orthorhombic Bi₂OS₂ (Cmc2₁, no. 36) by r²SCAN (remark: signs depend on the cell's orientation) -> electro-optic coefficient r33 -10.2 pm/V, electro-optic coefficient r42 8.25 pm/V, electro-optic coefficient r23 6.56 pm/V, electro-optic coefficient r51 5.88 pm/V, electro-optic coefficient r13 0.83 pm/V
monoclinic O₂Te (C2, no. 5) by r²SCAN (remark: signs depend on the cell's orientation) -> electro-optic coefficient r43 -12.3 pm/V, electro-optic coefficient r22 -7.16 pm/V, electro-optic coefficient r61 -6.76 pm/V, electro-optic coefficient r41 -5.35 pm/V, electro-optic coefficient r63 -3.97 pm/V, electro-optic coefficient r32 -3.32 pm/V
orthorhombic GaMg₂N₄Sb (Pmn2₁, no. 31) by r²SCAN (remark: signs depend on the cell's orientation) -> electro-optic coefficient r33 -1.57 pm/V, electro-optic coefficient r13 0.77 pm/V, electro-optic coefficient r23 0.63 pm/V, electro-optic coefficient r51 0.60 pm/V, electro-optic coefficient r42 0.20 pm/V
C8H6CdClN3O3S (P21) by r2SCAN and r2SCAN+rVV10 (remark: signs depend on the cell's orientation) -> electro-optic coefficient r41 -0.56 pm/V, electro-optic coefficient r61 0.55 pm/V, electro-optic coefficient r12 -0.43 pm/V, electro-optic coefficient r43 -0.23 pm/V, electro-optic coefficient r52 0.20 pm/V, electro-optic coefficient r63 -0.06 pm/V
SbPS (P1) by r2SCAN and r2SCAN+rVV10 (remark: signs depend on the cell's orientation) -> electro-optic coefficient r21 5.13 pm/V, electro-optic coefficient r33 4.68 pm/V, electro-optic coefficient r22 -4.30 pm/V, electro-optic coefficient r11 -3.52 pm/V, electro-optic coefficient r62 2.68 pm/V, electro-optic coefficient r41 2.15 pm/V
triclinic O₁₂Y₄Zr₃ (P1, no. 1) by r²SCAN (remark: signs depend on the cell's orientation) -> electro-optic coefficient r61 0.89 pm/V, electro-optic coefficient r31 0.70 pm/V, electro-optic coefficient r51 -0.65 pm/V, electro-optic coefficient r33 0.50 pm/V, electro-optic coefficient r52 -0.48 pm/V, electro-optic coefficient r63 -0.43 pm/V
monoclinic Al₅CuSe₈ (C2, no. 5) by r²SCAN (remark: signs depend on the cell's orientation) -> electro-optic coefficient r41 -0.30 pm/V, electro-optic coefficient r63 -0.30 pm/V
orthorhombic BiO₄Ta (Pnc2, no. 30) by r²SCAN (remark: signs depend on the cell's orientation) -> electro-optic coefficient r51 10.2 pm/V, electro-optic coefficient r33 6.59 pm/V, electro-optic coefficient r23 5.09 pm/V, electro-optic coefficient r13 4.86 pm/V, electro-optic coefficient r42 3.82 pm/V
rhombohedral BiO₃Y (R3c, no. 161) by r²SCAN (remark: signs depend on the cell's orientation) -> electro-optic coefficient r33 -12.7 pm/V, electro-optic coefficient r13 -11.7 pm/V, electro-optic coefficient r51 -10.8 pm/V, electro-optic coefficient r22 -6.20 pm/V
tetragonal MgP₄Si₂Sr (I4̄, no. 82) by r²SCAN (remark: signs depend on the cell's orientation) -> electro-optic coefficient r51 1.08 pm/V, electro-optic coefficient r63 -1.04 pm/V, electro-optic coefficient r13 0.48 pm/V, electro-optic coefficient r41 0.06 pm/V